Computed values

pseudobrookite TiFe2O5, temperature: 300 K / r²SCAN+U / median mean free path of heat carriers 88 nm / κ-weighted median phonon speed 3.8 km s⁻¹ / median phonon lifetime (heat-carrying modes) 14 ps
tetragonal MnO2 (P42/m), temperature: 600 K / r²SCAN+U / median mean free path of heat carriers 34 nm / κ-weighted median phonon speed 4.0 km s⁻¹ / median phonon lifetime (heat-carrying modes) 7.6 ps
delafossite FeCuO2 (R-3m), temperature: 600 K / r²SCAN+U / median mean free path of heat carriers 29 nm / κ-weighted median phonon speed 3.8 km s⁻¹ / median phonon lifetime (heat-carrying modes) 7.7 ps
Eu3GaO6 (Cmc21), at 600 K / DFT-r2SCAN / median mean free path of heat carriers 32 nm / κ-weighted median phonon speed 2.7 km s⁻¹ / median phonon lifetime (heat-carrying modes) 8.9 ps
tetragonal Fe8CoZn3O16 (P-4m2), temperature: 300 K / r²SCAN+U / median mean free path of heat carriers 200 nm / κ-weighted median phonon speed 3.7 km s⁻¹ / median phonon lifetime (heat-carrying modes) 37 ps
monoclinic CuSeO4 (C2/c), temperature: 300 K / DFT-r2SCAN / median mean free path of heat carriers 32 nm / κ-weighted median phonon speed 2.6 km s⁻¹ / median phonon lifetime (heat-carrying modes) 11 ps
orthorhombic In2Sr3As4 (Pnnm), temperature: 600 K / r²SCAN+rVV10 / median mean free path of heat carriers 14 nm / κ-weighted median phonon speed 2.0 km s⁻¹ / median phonon lifetime (heat-carrying modes) 5.6 ps
Mg2Mn3O8 (C2/m), at 600 K / r²SCAN+U / median mean free path of heat carriers 20 nm / κ-weighted median phonon speed 4.7 km s⁻¹ / median phonon lifetime (heat-carrying modes) 3.9 ps